Calculations on orthorhombic PtSi (Pnma) with optB88-vdW yield a unit cell volume of 124.6 Å³ and a number of atoms in the cell of 8.
Calculations on InTe (Fm-3m) with GGA-PBEsol yield a volume of the unit cell of 233.6 Å³ and a number of atoms in the cell of 8.